Simulation summary

r2SCAN meta-GGA gives Rb2ReO2F4 [C2/m] a distance between the nearest rhenium and oxygen atoms of 1.77 Å, a distance between the nearest rhenium and fluorine atoms of 1.95 Å and a distance between the nearest rubidium and fluorine atoms of 2.95 Å.